DFT results

r2SCAN with HSE06 band edges gives Ti on Nb's site in ilmenite-type LiNbO3 in R-3 a charge-state transition level (2+/+) under the CBM of 4.61 eV.
r2SCAN with HSE06 band edges gives Cr on Cu's site in Cu2HgO4 in I41/a (remark: further charges may be stable) a charge-state transition level (3+/2+) under the CBM of 1.48 eV, a charge-state transition level (2+/+) referenced to the VBM of 0.63 eV and a charge-state transition level (2+/+) under the CBM of 0.97 eV.